First-principles data

C_Ge at the TiGe2(010)/Ge(001) interface (1.24×10¹⁴/cm²) was studied in r²SCAN (remark: another sort of site lies lower; the contact is strongly strained; an idealized interface; this method failed its lab check), where its energy relative to the main interface site (in place of Ge, in the interior of TiGe2) equals 2.60 eV and its energy relative to the main interface site (as an interstitial, in the interior of TiGe2) equals 1.53 eV.